Simulation summary

We ran DFT (r2SCAN) on cubic KSbO<sub>3</sub> and found that its mean Bader charge (K) is 0.86 e, its mean Bader charge (Sb) is 3.06 e and its mean Bader charge (O) is -1.31 e.
When C14H22Cu3O16S2 [P-1] is calculated with r2SCAN+rVV10, the mean Bader charge (Cu) is 1.28 e, the mean Bader charge (H) is 0.33 e, the mean Bader charge (C) is 0.20 e, the mean Bader charge (O) is -1.29 e and the mean Bader charge (S) is 3.37 e.
We ran DFT (r2SCAN) on Ba<sub>7</sub>Pd<sub>2</sub>Ag<sub>2</sub> [Imm2, No. 44] and found that its mean Bader charge (Ba) is 0.91 e, its mean Bader charge (Pd) is -1.80 e and its mean Bader charge (Ag) is -1.39 e.
We ran DFT (r2SCAN) on SrRuSn2 [P21/m] and found that its mean Bader charge (Sr) is 1.39 e, its mean Bader charge (Ru) is -0.90 e and its mean Bader charge (Sn) is -0.24 e.